Calculated properties

We ran r2SCAN meta-GGA on CdZnSnO4 (space group Pmma) and found that its unit cell volume (Z = 2) is 180.9 Å³ and its volume per atom is 12.92 Å³.
When Sc2ZrGaC (space group P4/mmm) is calculated with DFT-LDA, the volume of the unit cell (Z = 1) is 84.72 Å³.
We ran MACE-MPA-0 (machine-learned potential) on Ti4RuPt (space group P4/mmm) and found that its unit cell volume is 93.65 Å³ and its number of formula units Z is 1.
When cubic K2RbBiF6 (space group Fm-3m, No. 225) is calculated with DFT-LDA, the unit-cell volume is 854.9 Å³, the number of atoms in the cell is 40 and the volume per atom is 21.37 Å³.